{"formula": "Mo2Ru5BeB2", "sg": "P4/mbm, tetragonal", "xc": "DFT (r2SCAN)", "ρ_calc [g cm⁻³]": 10.26, "energy relative to the most stable decomposition products [meV/atom]": -38, "E_coh per atom [eV per atom]": 6.21, "density of states at the Fermi level [per eV per atom]": 0.41}
{"formula": "In2PSb", "sg": "P-4m2", "xc": "DFT (LDA)", "frequency of the lowest Γ-point optical mode (negative values denote imaginary frequencies) [1/cm]": 48.52}
{"formula": "RuCu2Al", "sg": "Fm-3m, cubic", "xc": "PET-OMAD-S (machine-learned potential)", "elastic modulus C11 [GPa]": 170.8, "elastic modulus C12 [GPa]": 187.8, "elastic modulus C44 [GPa]": 115.4}
{"formula": "Na3AgHf2O6", "sg": "C2/m, monoclinic", "case": "temperature: 300", "xc": "DFT (r2SCAN)", "four-phonon scattering rate of heat-carrying phonons normalized to their total rate at 300 K (Boltzmann equation, r2SCAN functional) [%]": 25, "phonon mean free path at 50% cumulative lattice thermal conductivity at 300 K (BTE, r2SCAN) [nm]": 9.2}
{"formula": "SrRhH2", "sg": "P4/mmm", "xc": "DFT (r2SCAN)", "unscreened plasma frequency ω_p from the r²SCAN functional [eV]": 5.24, "ρ(300 K) for 8 nm × 8 nm wire from r2SCAN [μΩ·cm]": 5.6, "ρ_ph(77 K) from Ziman's formula with r2SCAN [μΩ·cm]": 0.55, "r2SCAN relative temperature coefficient of the electron-phonon resistivity, d(ln ρ)/dT, at 300 K [% per K]": 0.57, "Drude momentum relaxation time at T = 300 K calculated with r²SCAN [fs]": 44.3, "ρ_max/ρ_min over crystal directions": 4.31}
{"formula": "CaNi2Pt", "sg": "R-3m, rhombohedral", "xc": "DFT-PBE", "formation energy per atom [eV per atom]": -0.4}
{"formula": "reidite (ZrSiO4)", "sg": "I41/a, tetragonal", "case": "neutral silicon vacancy", "xc": "DFT (r2SCAN)", "vacancy-induced change in total magnetic moment [μB]": 0.00}
{"formula": "LaIrAlSi", "sg": "Cmcm, orthorhombic", "xc": "DFT (r2SCAN)", "volume per atom [A^3/atom]": 20}